Simulation summary

melt-quenched amorphous Zn₂₀Sn₂₀O₆₀, nitrogen incorporated on the oxygen site, site average by HSE06 (remark: this method missed its lab check; a learned potential made the glass; often inside a band) => ε_vert(0→-1) − E_VBM 2.93 eV, vertical trap depth below the conduction band edge for q = 0 → -1 -0.43 eV
Cu2CdSnTe2S2 [Fmm2], Cu vacancy by r²SCAN+rVV10 with HSE06 band edges => acceptor level (0/-) above E_v 0.03 eV, acceptor level (0/-) below E_c 0.53 eV
BaHf2O5 [C2/m], K on Ba's site, site 2a at 0 0 0 by r²SCAN with HSE06 band edges (remark: further charges may be stable) => N_unpaired (q = 0) 1, N_unpaired (q = -1) 0.00
CdI2-type PdTe₂, uniaxial [0001] strain of -0.75% by r²SCAN => mean strain normal to the load axis 0.143 %
AuLa₂Pd [Amm2, no. 38] by r²SCAN => nearest-neighbour Pd–Au distance 3.07 angstrom, nearest-neighbour La–Pd distance 3.14 angstrom
MgPtAl3 [Pnma] by r²SCAN => spectral extent of optical hyperbolicity 0.00 eV, mean imaginary part of the interband dielectric function from 800 to 2500 nm 58
ZnO [R3m] by r²SCAN => heat capacity per unit mass at constant volume and 298 K 0.489 kJ/(kg K)
PbBiO(PO4) [P-1] by GW (G₀W₀@r²SCAN) => theoretical smallest direct band-gap energy E_g,dir 5.60 eV, VBM quasiparticle weight Z 0.78, Z(CBM) 0.84, theoretical E_gap with SO coupling 5.09 eV, theoretical E_g^dir (with SOC) 5.23 eV
Mg2HgCdS4 [I-42m], Sm on Hg's site, in the growth that favours it most by r²SCAN with HSE06 band edges => defect formation energy E^f for a mid-gap Fermi level 0.90 eV
Al₇Ti [P2/m, no. 10], tantalum incorporated on the titanium sublattice, sublattice concentration 1/4 by HSE06 => ΔE_sub 0.32 eV
ZrNbFe2P2 [Pmn21] by LDA => E_f -1.16 eV per atom
OSY [Cm, no. 8] by SCAN+rVV10 => hole effective mass (harmonic mean over directions) 1.337 m0